r2SCAN meta-GGA run on Ni₆O₅ (P4/mmm, No. 123) finished: unit cell volume (Z = 3) = 304.9 Å³
CHGNet 0.3.0+D3(BJ) (machine-learned potential) run on TeSe2 (R-3m) (remark: doubtful: it relaxed to a cell whose proportions differ from the given one's by over 8%) finished: unit cell volume (hexagonal axes, Z = 3) = 232.8 Å³
MACE-MPA-0 (machine-learned potential) run on Sr2PbB3P3O15 (C2) finished: unit cell volume (48 atoms) = 581.6 Å³
r2SCAN meta-GGA run on Y₂GaSi₂ (C2/m, No. 12) finished: unit cell volume = 412.2 Å³, number of formula units Z = 4
HSE06 hybrid DFT run on MnP-type platinum silicide finished: unit cell volume = 119.5 Å³, number of atoms in the cell = 8
PET-OMat-S (machine-learned potential) run on KSnH (P2₁/m, No. 11) finished: unit cell volume (6 atoms) = 171.5 Å³
GFN1-xTB (tight binding) run on AlB₃N₃P (Cm, No. 8) finished: unit cell volume (Z = 2) = 183.2 Å³
HSE06 hybrid DFT run on Ta2ZrCN2 (Pm) finished: unit cell volume = 73.02 Å³, number of formula units Z = 1, volume per atom = 12.17 Å³
DFT (PBEsol) run on MgNb₂O₆ (magnesium niobate) (Pbcn, No. 60) finished: unit cell volume (Z = 4) = 405.8 Å³
r2SCAN meta-GGA run on Na₂BeSi (Cmcm, No. 63) finished: unit cell volume (Z = 4) = 331.8 Å³
HSE06 hybrid DFT run on RbPO₃ (rubidium metaphosphate) (P2₁/c, No. 14) finished: unit cell volume = 342.7 Å³, number of atoms in the cell = 20, volume per atom = 17.14 Å³
DFT (PBEsol) run on HfTi3 (Cmcm) finished: unit cell volume = 288.0 Å³, number of formula units Z = 4